{"formula": "baddeleyite-type hafnium oxide", "case": "C_O–Vac_O pair", "xc": "HSE06 hybrid DFT", "remark": "C_O–v_O(+8) may not be converged", "metastable transition level above valence band (+8/+7) [eV]": 1.94, "metastable transition level below conduction band (+8/+7) [eV]": 3.75}